DFT results

Ni2Fe2O5 (C2/m)
functional: r2SCAN+U
shear modulus: 76 GPa
Young modulus: 201 GPa

L21 Zr2TiAl
functional: r2SCAN meta-GGA
shear modulus: 41.2 GPa
Young modulus: 109 GPa
ν: 0.32
ρ: 5.30 g cm⁻³
K: 104 GPa
A^U: 2.1